Simulation summary

L10 NiFe [P4/mmm], +1.8% shear strain between [110] and [001] by DFT (PBEsol) → minimum optical phonon frequency ω_min at the Γ point (imaginary modes negative) 210.7 cm^-1
LiBaPo3 [Cmcm] by the learned potential PET-MAD, at its own relaxed structure and not DFT's → MLIP-relaxed volume 35.85 Å^3/atom, formation energy ΔEf with structures relaxed and evaluated by a machine-learned interatomic potential -1.055 eV per atom
alpha-GeTe [R3m], -1.2% biaxial strain in the (0001) plane by DFT (PBE) → energy relative to the unstrained structure 2.471 meV per atom, average in-plane stress (tensile positive) -1.097 GPa
U4BN4 [Cmcm] by r2SCAN meta-GGA → density ρ 13.59 g cm⁻³, energy relative to competing phases 20 meV per atom, cohesive energy per atom 6.64 eV per atom, total density of states (TDOS) at EF 0.53 per eV per atom
hexagonal La2O3 [P-3m1], (0001) surface, 6.0 Å film by DFT (PBEsol) → nearest-neighbor distance averaged over all atoms 2.409 angstrom, slab thickness d between the centres of the outermost atoms 4.158 angstrom, shortest interatomic distance d_min 2.337 angstrom
YCuSeS [P3m1] by r2SCAN meta-GGA → density ρ 5.01 g cm⁻³, energy relative to competing phases 3 meV per atom, cohesive energy per atom 4.89 eV per atom
InAlN2 [Pmc21], in the GaAlN2 lattice by DFT (PBEsol) → nearest-neighbor distance averaged over all atoms 1.861 angstrom, mean distance d_avg of the 4 nearest atoms from the In site 2.046 angstrom
SnS:Na (50% SnSe, [Na] = 10^17 cm⁻³, growth temperature 625 °C, anion share 1) by r²SCAN → log10 of the hole concentration in cm⁻³ 20.28, log₁₀ of the concentration of compensating charges in cm⁻³ 14.62, log10 dopant solubility [cm^-3] 20.61, supersaturation (μ − μ_sat) -0.762 eV
Ca3UN4 [I4/mmm] by r2SCAN meta-GGA → enthalpy of formation -1.5 eV per atom
LuAuTe2 [Pna21] by r²SCAN+rVV10 → cell volume per atom 29 Å^3/atom
Li2MgMnN2 [P4/nmm] by r2SCAN meta-GGA → net magnetization 0.0 Bohr magnetons per atom
Ta3CoB6 [Pmmn] by DFT (PBE) → density ρ 11.77 g cm⁻³, cohesive energy per atom 7.35 eV per atom, total density of states (TDOS) at EF 0.25 per eV per atom